| Crystal | Space group | Theory | Remark | Result |
|---|---|---|---|---|
| HfMoCN | P3m1 | GGA-PBE | - | conventional cell volume (4 atoms) 44.93 Å³ |
| TiSn$_2$Se$_6$ | C2/m | r2SCAN+D3(BJ) | - | conventional cell volume (18 atoms) 452.2 Å³ |
| AgCo | P4/mmm | SevenNet-l3i5 (machine-learned potential) | - | conventional cell volume 29.38 Å³; number of atoms in the cell 2 |
| Cs$_2$CrSnCl$_6$ | I4/mmm | r2SCAN+U | - | conventional cell volume (Z = 2) 604.4 Å³ |
| VP2O7 | P21 | r2SCAN+U | - | conventional cell volume (20 atoms) 251.6 Å³ |
| L10 MnPd | - | r²SCAN | - | conventional cell volume (Z = 1) 29.38 Å³ |
| ScAl$_4$N$_5$ | I$\bar{4}$m2 | GGA-PBEsol | - | conventional cell volume 223.7 Å³; number of formula units Z 2 |
| NiMnF8 | Imm2 | r2SCAN+U | - | conventional cell volume (20 atoms) 220.8 Å³ |
| CSi$_5$ | P3m1 | GGA-PBEsol | - | conventional cell volume 99.44 Å³; number of formula units Z 1 |
| MgSO | Imm2 | AM05 | - | conventional cell volume (Z = 2) 87.00 Å³ |
| Mg$_3$Cu$_3$S$_4$Te$_2$ | P3m1 | MS-PBEl | - | conventional cell volume 274.5 Å³; number of atoms in the cell 12 |
| SnSi4C | P3m1 | MACE-MPA-0 (machine-learned potential) | doubtful: it relaxed to a cell whose proportions differ from the given one's by over 8% | conventional cell volume (6 atoms) 110.7 Å³ |
| Cu3RuO6 | R-3 | r²SCAN | - | conventional cell volume (hexagonal axes, 60 atoms) 603.6 Å³ |
| Be3TaBO7 | R3m | r²SCAN | - | conventional cell volume (hexagonal axes) 326.5 Å³; number of formula units Z 3 |
| AgIr | P4/mmm | PET-OMat-S (machine-learned potential) | - | conventional cell volume (2 atoms) 32.11 Å³; volume per atom 16.06 Å³ |
| Cs$_3$RbNa$_2$P$_2$ | P3m1 | SevenNet-l3i5 (machine-learned potential) | - | conventional cell volume 302.2 Å³; number of formula units Z 1 |
| In3Al2As4Sb | R3m | GFN1-xTB (tight binding) | - | conventional cell volume (hexagonal axes) 772.5 Å³; number of formula units Z 3 |
| CsBaCl$_3$ | Pnma | GGA-PBE | - | conventional cell volume (20 atoms) 755.4 Å³ |
| InTaO$_3$ | C2/m | r²SCAN | - | conventional cell volume 680.0 Å³; number of atoms in the cell 40 |
| TaRuAlCo | Pmmm | GGA-PBEsol | - | conventional cell volume (4 atoms) 54.46 Å³; volume per atom 13.62 Å³ |
| BaPbSi | Pmn2$_1$ | r²SCAN | - | conventional cell volume (Z = 8) 825.6 Å³ |
| Ba3LaCrO6 | R-3c | PBE+U | - | conventional cell volume (hexagonal axes) 1129 Å³; number of formula units Z 6 |
| Ag$_3$CuBr$_8$ | R$\bar{3}$m | r²SCAN | - | conventional cell volume (hexagonal axes) 918.2 Å³; number of formula units Z 3 |
| NiIr | C2/m | r²SCAN | - | conventional cell volume 100.2 Å³; number of formula units Z 4 |
| Cr$_7$Ge | P2$_1$/m | r²SCAN | - | conventional cell volume 215.2 Å³; number of atoms in the cell 16 |
| CsTlVCl$_6$ | C2 | r2SCAN+U+rVV10 | - | conventional cell volume (Z = 2) 571.0 Å³ |
| FeNi$_2$Se$_4$ | Fd$\bar{3}$m | MACE-MPA-0 (machine-learned potential) | - | conventional cell volume (Z = 8) 1010 Å³ |
| AgNbBr3Cl3 | C2 | r2SCAN+rVV10 | - | conventional cell volume 915.5 Å³; number of formula units Z 4 |
| CdZnO2 | Cm | MACE-MPA-0+D3(BJ) (machine-learned potential) | - | conventional cell volume 227.0 Å³; number of atoms in the cell 16 |
| IrPt2 | Immm | MACE-MPA-0 (machine-learned potential) | - | conventional cell volume (Z = 2) 90.74 Å³ |
| rhombohedral CuScO$_2$ | - | r2SCAN+D3(BJ) | - | conventional cell volume (hexagonal axes) 150.8 Å³; number of formula units Z 3 |
| NaDyF4 | P3 | r²SCAN | - | conventional cell volume (Z = 9) 643.7 Å³ |